## tetragonal FeNi9Zn2 (#123)
r2SCAN meta-GGA results
unit cell volume: 131.8 Å³
number of formula units Z: 1
volume per atom: 10.98 Å³